1. ordered Ba₀.₂₅Sr₀.₇₅O (space group Pm3̄m, cubic), biaxially strained by -2% in the (001) plane: DFT (r2SCAN) cell volume per atom 17.8 Å^3/atom